PBEsol gives La2CeYTi2O10 [Pm] a volume of the conventional unit cell of 231.2 Å³ and a number of atoms in the cell of 16.
PBEsol gives TaCo2 [I4_1/amd] a volume of the conventional unit cell of 294.5 Å³ and a number of atoms in the cell of 24.
PBE predicts that BeGeSb2 [R3m] has a volume of the conventional unit cell (hexagonal axes, Z = 3) of 312.7 Å³ and a volume per atom of 26.06 Å³.
r2SCAN predicts that ZrTiNb2Si2 [P4mm] has a volume of the conventional unit cell of 104.3 Å³ and a number of formula units Z of 1.
PBE+D3(BJ) gives Au2H2PCl [Pm] a volume of the conventional unit cell of 109.6 Å³, a number of formula units Z of 1 and a volume per atom of 18.27 Å³.
PBEsol gives Ru3RhAl4 [Im-3m] a volume of the conventional unit cell of 210.5 Å³ and a number of formula units Z of 2.
r2SCAN gives Na2PtO2 [Immm] a volume of the conventional unit cell (Z = 2) of 134.6 Å³ and a volume per atom of 13.46 Å³.
r2SCAN predicts that K6MgO4 [P6_3mc] has a volume of the conventional unit cell of 406.3 Å³ and a number of atoms in the cell of 22.
r²SCAN+rVV10 gives CaCrC [P4/nmm] a volume of the conventional unit cell of 96.90 Å³, a number of atoms in the cell of 6 and a volume per atom of 16.15 Å³.
PBEsol predicts that ZrZn3 [I4/mmm] has a volume of the conventional unit cell (Z = 4) of 255.0 Å³.
r2SCAN predicts that G-phase Zr6Co7Al16 has a volume of the conventional unit cell of 1730 Å³, a number of atoms in the cell of 116 and a volume per atom of 14.91 Å³.
r2SCAN predicts that Ti4NbN4 [I4/m] has a volume of the conventional unit cell (18 atoms) of 191.7 Å³.
r2SCAN predicts that CaSnF6 [R-3] has a volume of the conventional unit cell (hexagonal axes) of 413.8 Å³, a number of atoms in the cell of 24 and a volume per atom of 17.24 Å³.
PET-OMAD-S (machine-learned potential) predicts that TaAl3 [P4/mmm] has a volume of the conventional unit cell (Z = 1) of 65.30 Å³.
PBEsol predicts that RhPt2In4 [C2/m] has a volume of the conventional unit cell of 286.5 Å³ and a number of formula units Z of 2.
r2SCAN predicts that V2IrRh5 [I4/mmm] has a volume of the conventional unit cell (Z = 2) of 216.0 Å³ and a volume per atom of 13.50 Å³.
SevenNet-l3i5 (machine-learned potential) predicts that MnRu2Al3 [P4/mmm] has a volume of the conventional unit cell of 83.07 Å³, a number of formula units Z of 1 and a volume per atom of 13.85 Å³.
PBEsol predicts that Hf3Zr3AuSn [R3] has a volume of the conventional unit cell (hexagonal axes, Z = 3) of 492.3 Å³.
CHGNet 0.3.0+D3(BJ) (machine-learned potential) predicts that demicheleite-(Br) (BiSBr) [Pnma] (remark: doubtful: it relaxed to a cell whose proportions differ from the given one's by over 8%) has a volume of the conventional unit cell (Z = 4) of 302.4 Å³ and a volume per atom of 25.20 Å³.
r2SCAN predicts that ZrNi9Sn2 [P4/mmm] has a volume of the conventional unit cell (12 atoms) of 151.6 Å³.
r2SCAN predicts that BaCa3Mg4Sb4H4 [I4mm] has a volume of the conventional unit cell of 715.2 Å³ and a number of formula units Z of 2.
PBE predicts that K2ReI6 [Fm-3m] has a volume of the conventional unit cell (36 atoms) of 1514 Å³ and a volume per atom of 42.05 Å³.
r²SCAN+U gives LuCo2CmO6 [Pmc2_1] a volume of the conventional unit cell (20 atoms) of 209.6 Å³.
r²SCAN+D3(BJ) gives InSbCl6 [P312] a volume of the conventional unit cell (8 atoms) of 227.6 Å³.